| formula | space group | case | functional | result |
|---|---|---|---|---|
| rocksalt ZrC | - | XPS C 1s signal, reference: graphite, in space group 194 | r2SCAN | XPS binding energy referenced to E_F 281.38 eV; XPS chemical shift -3.02 eV; initial-state contribution to the core-level shift -1.67 eV; final-state screening contribution to the chemical shift -1.35 eV |
| TmMo₆S₈ | R3̄ | XPS Mo 3d signal, reference: molybdenum, in space group 229 | r2SCAN | XPS binding energy referenced to E_F 227.36 eV; XPS chemical shift -0.54 eV; initial-state contribution to the core-level shift -0.53 eV; final-state screening contribution to the chemical shift -0.01 eV |
| 1T-PtSe₂ | - | XPS Pt 4f signal, reference: platinum, in space group 225 | r2SCAN | XPS binding energy referenced to E_F 72.94 eV; XPS chemical shift 1.87 eV; initial-state contribution to the core-level shift 1.27 eV; final-state screening contribution to the chemical shift 0.60 eV |
| cubic perovskite SrNbO₃ | Pm3̄m | XPS Nb 3d signal, reference: niobium, in space group 229 | r2SCAN | XPS binding energy referenced to E_F 204.66 eV; XPS chemical shift 2.36 eV; initial-state contribution to the core-level shift 2.85 eV; final-state screening contribution to the chemical shift -0.49 eV |
| Co₃NiSi₈ | Pm3̄m | XPS Si 2p3/2 signal | HSE06 | XPS binding energy referenced to E_F 99.37 eV |
| Sr5Bi3 | P63/mcm | Bi 4f core level, reference: bismuth, in space group 166 | r2SCAN | XPS binding energy referenced to E_F 156.63 eV; XPS chemical shift -0.37 eV; initial-state contribution to the core-level shift -0.57 eV; final-state screening contribution to the chemical shift 0.20 eV |
| L12 CuAu₃ | - | XPS Cu 2p signal, reference: copper, in space group 225 | r2SCAN | XPS binding energy referenced to E_F 932.27 eV; XPS chemical shift -0.43 eV; initial-state contribution to the core-level shift -0.90 eV; final-state screening contribution to the chemical shift 0.47 eV |
| CaNi₂As₂ | I4/mmm | XPS Ca 2p signal, reference: calcium, in space group 225 | r2SCAN | XPS binding energy referenced to E_F 345.55 eV; XPS chemical shift -0.65 eV; initial-state contribution to the core-level shift -1.15 eV; final-state screening contribution to the chemical shift 0.50 eV |
| ScAuGe | P6₃mc | XPS Ge 3d signal, reference: germanium, in space group 227 | r2SCAN | XPS binding energy referenced to E_F 29.56 eV; XPS chemical shift 0.20 eV; initial-state contribution to the core-level shift 0.41 eV; final-state screening contribution to the chemical shift -0.22 eV |
| Cu2HgSnTe4 | I-42m | Cu 2p core level, reference: copper, in space group 225 | r2SCAN | XPS binding energy referenced to E_F 932.62 eV; XPS chemical shift -0.08 eV; initial-state contribution to the core-level shift -0.71 eV; final-state screening contribution to the chemical shift 0.63 eV |
| orthorhombic PtSi | Pnma | XPS Si 2p3/2 signal | HSE06 | XPS binding energy referenced to E_F 100.47 eV |